Simulation summary

Within r2SCAN, Sc3Se3S in Cm is found to have a density ρ of 4.34 g/cm³, a ΔE vs. competing phases of 5 meV/atom, an E_coh per atom of 5.26 eV/atom and a D(E_F) of 0.31 per eV per atom.